Calculated properties

According to DFT-HSE06, LuK2SbSe4 [P2/m, No. 10] has a calculated bandgap of 1.94 eV.
At the DFT-r2SCAN level, TbBS3 [P63/m] (remark: 4f levels left out) shows a calculated bandgap of 2.25 eV.
At the GW (G₀W₀@r2SCAN) level, Na2SrSbH [I4/mcm] (start: r²SCAN) shows a calculated bandgap of 1.45 eV.
According to DFT-HSE06, Cr2Se2ICl [Pmm2] has a calculated bandgap of 0.93 eV.
At the GW (G₀W₀@PBE) level, ScIn2GaN4 [Cm] shows a calculated bandgap of 1.68 eV.
At the DFT-HSE06 level, NaSrBO3 [Pnma] shows a calculated bandgap of 5.93 eV.
At the DFT-PBEsol level, Ir2MgO4 [Fd-3m, No. 227] shows a calculated bandgap of 1.03 eV.
According to DFT-HSE06, IrBO3 [R-3c, No. 167] has a calculated bandgap of 3.56 eV.
At the DFT-HSE06 level, Al2K2As2O7 [P3, No. 143] shows a calculated bandgap of 5.42 eV.
According to DFT-HSE06, Nb2TiBr6 [P-1, No. 2] has a calculated bandgap of 1.26 eV.
At the HSE06@PBE level, InS [P6_3/mmc, No. 194] shows a calculated bandgap of 1.49 eV. Measurements on InS (orthorhombic, Pnnm) find a band gap of 2.07 eV (4.2 K).
According to DFT-HSE06, LaAsO3 [P21/m] has a calculated bandgap of 3.98 eV.